{"formula": "PdSi", "sg": "F-43m", "xc": "DFT-PBE", "cell volume (Z = 4) [Å³]": 162.4}
{"formula": "sodium metaniobate (NaNbO3)", "sg": "Fd-3m", "xc": "DFT-r2SCAN", "cell volume (Z = 16) [Å³]": 1127}
{"formula": "CrMnSi4", "sg": "F222", "xc": "DFT-r2SCAN", "cell volume (24 atoms) [Å³]": 277.4}
{"formula": "TaZrSi2", "sg": "R-3m", "xc": "MACE-MPA-0 (machine-learned potential)", "cell volume (hexagonal axes, Z = 3) [Å³]": 215.2}
{"formula": "Hf5Co4Ni", "sg": "P4/mmm", "xc": "PET-OMat-S (machine-learned potential)", "cell volume [Å³]": 157.7, "number of formula units Z": 1, "volume per atom [Å³]": 15.77}
{"formula": "Al5P3As2", "sg": "C2", "xc": "DFT-r2SCAN", "cell volume [Å³]": 427.9, "number of formula units Z": 2}
{"formula": "BaSrPd", "sg": "F-43m", "xc": "DFT-r2SCAN", "cell volume [Å³]": 447.8, "number of formula units Z": 4, "volume per atom [Å³]": 37.32}
{"formula": "FeOCl", "sg": "Pmmn", "xc": "DFT-r2SCAN", "cell volume (6 atoms) [Å³]": 101.8}
{"formula": "Li2Fe4O7", "sg": "P2_1", "xc": "r2SCAN+U", "cell volume [Å³]": 323.7, "number of atoms in the cell": 26}
{"formula": "In2Ga5N6Sb", "sg": "R3m", "xc": "PET-OMat-S (machine-learned potential)", "cell volume (hexagonal axes, Z = 3) [Å³]": 637.0}
{"formula": "SrMgO2", "sg": "I4_1/amd", "xc": "DFT-r2SCAN", "cell volume (16 atoms) [Å³]": 217.3}
{"formula": "Ba2WO5", "sg": "Pca2_1", "xc": "DFT-r2SCAN", "cell volume (Z = 4) [Å³]": 572.5}
{"formula": "ZrSSe", "sg": "P3m1", "xc": "DFT (LDA)", "cell volume (3 atoms) [Å³]": 67.15}
{"formula": "AuSnSb", "sg": "R3", "xc": "MACE-MPA-0 (machine-learned potential)", "cell volume (hexagonal axes) [Å³]": 708.6, "number of atoms in the cell": 27}
{"formula": "Mn2CoFe3", "sg": "P-3m1", "xc": "DFT-PBEsol", "cell volume [Å³]": 64.60, "number of atoms in the cell": 6}
{"formula": "MgCl2", "sg": "Pnma", "xc": "DFT-PBE", "cell volume (Z = 4) [Å³]": 280.7, "volume per atom [Å³]": 23.39}